When PtGaSn (space group P4/nmm) is calculated with r²SCAN+rVV10, the ρ is 10.77 g/cc, the decomposition energy (negative if stable) is 21 meV per atom, the cohesive energy of the solid is 4.72 eV atom⁻¹ and the total DOS at the Fermi energy is 0.29 per eV per atom.
When amorphous Ta$_{22.4}$Bi$_{4.2}$Ti$_{3.6}$O$_{69.7}$ is calculated with r²SCAN+rVV10 (remark: a learned potential made the glass), the mass density is 7.468 g/cc, the Young's modulus is 94.347 GPa, the cation coordination number (mean) is 5.750, the average bond distance is 2.018 Å and the E$_{form}$ is -2.896 eV atom⁻¹.
We ran r2SCAN on La$_7$Pd$_2$Ag$_2$ (space group #44) and found that its ρ is 6.84 g/cc.
When LiSc(BH4)4 (space group Ccc2) is calculated with r2SCAN, the ρ is 0.89 g/cc.
We ran r²SCAN+rVV10 on Ga4Sb3As (space group I-42m) and found that its ρ is 5.56 g/cc, its decomposition energy (negative if stable) is 15 meV per atom and its cohesive energy of the solid is 3.20 eV atom⁻¹.
We ran r²SCAN+rVV10 on amorphous Hf69Sr23Zr8 oxynitride with 23% N (remark: a learned potential made the glass) and found that its mass density is 8.015 g/cc, its Young's modulus is 115.801 GPa, its cation coordination number (mean) is 6.126, its average bond distance is 2.247 Å and its E$_{form}$ is -3.150 eV atom⁻¹.
We ran r²SCAN+rVV10 on amorphous Ge35Se38Te27 (remark: a learned potential made the glass) and found that its mass density is 4.72 g/cc.
When YGaSi (space group #63) is calculated with r2SCAN, the ρ is 5.27 g/cc, the decomposition energy (negative if stable) is 130 meV per atom, the cohesive energy of the solid is 4.48 eV atom⁻¹ and the total DOS at the Fermi energy is 0.30 per eV per atom.
When Au$_3$In (space group #139) is calculated with r2SCAN, the ρ is 15.94 g/cc, the ⟨d$_{NN}$⟩ is 2.919 Å, the unit-cell parameter a is 4.250 Å, the unit-cell edge length c is 16.28 Å and the average Au-site bond length (12 nearest neighbors) is 2.963 Å.
When amorphous antimony-tellurium-selenium (13 at.% Sb, 39 at.% Te and 48 at.% Se) is calculated with r²SCAN+rVV10 (remark: a learned potential made the glass), the mass density is 5.27 g/cc.
We ran r²SCAN+rVV10 on amorphous Al$_{21.8}$Hf$_{15.2}$O$_{63}$ (remark: a learned potential made the glass) and found that its mass density is 6.307 g/cc, its Young's modulus is 166.206 GPa, its cation coordination number (mean) is 5.422, its average bond distance is 1.959 Å and its E$_{form}$ is -3.444 eV atom⁻¹.
When amorphous Ge$_{27.6}$Al$_{4.1}$Ti$_{2.4}$O$_{66}$ is calculated with r²SCAN+rVV10 (remark: a learned potential made the glass), the mass density is 3.601 g/cc, the Young's modulus is 48.894 GPa, the cation coordination number (mean) is 4.103, the average bond distance is 1.761 Å and the E$_{form}$ is -1.953 eV atom⁻¹.